Computed values

r2SCAN+U run on RuMoCl6 (space group No. 146) finished: unit cell volume (hexagonal axes, 24 atoms) = 597.8 Å³
GGA-PBE run on LiBaB3S6 (space group Cc) finished: unit cell volume (Z = 4) = 1025 Å³
EAM (force field) run on Pd4Au3Ag (space group No. 12) finished: unit cell volume = 252.8 Å³, number of atoms in the cell = 16, volume per atom = 15.80 Å³
GGA-PBEsol run on Mn2Fe (space group C2/c) finished: unit cell volume = 121.6 Å³, number of atoms in the cell = 12, volume per atom = 10.13 Å³
r²SCAN run on Co4NiPtAl6 (space group C2/m) finished: unit cell volume (24 atoms) = 289.3 Å³
r²SCAN run on HfAu3Al (space group Pm-3m) finished: unit cell volume (15 atoms) = 268.5 Å³, volume per atom = 17.90 Å³
r2SCAN+rVV10 run on Eu2Ge2Se5 (space group No. 14) finished: unit cell volume = 920.2 Å³, number of formula units Z = 4
r2SCAN+U run on BiCrO4F (space group No. 12) finished: unit cell volume = 447.7 Å³, number of atoms in the cell = 28
r²SCAN run on Sr4Al7Ge16 (space group P-43n) finished: unit cell volume (54 atoms) = 1252 Å³
r²SCAN run on Hf3Ge4SbTe (space group No. 63) finished: unit cell volume = 716.8 Å³, number of atoms in the cell = 36
r²SCAN run on AgAuZn4 (space group No. 12) finished: unit cell volume = 181.4 Å³, number of formula units Z = 2, volume per atom = 15.12 Å³
PET-MAD-S 1.6 (machine-learned potential) run on NaInS2 (space group No. 156) finished: unit cell volume (4 atoms) = 92.87 Å³, volume per atom = 23.22 Å³
r2SCAN+rVV10 run on Zr4RuAs (space group No. 97) finished: unit cell volume (12 atoms) = 233.9 Å³
MACE-MPA-0 (machine-learned potential) run on Co2Pt2PbGe (space group P-6m2) finished: unit cell volume = 96.55 Å³, number of formula units Z = 1
PET-OMAD-S (machine-learned potential) run on ZnSnAsSb (space group No. 160) finished: unit cell volume (hexagonal axes, Z = 3) = 332.6 Å³, volume per atom = 27.72 Å³
optB86b-vdW run on GaSiTe (space group R-3m) finished: unit cell volume (hexagonal axes) = 483.1 Å³, number of atoms in the cell = 18, volume per atom = 26.84 Å³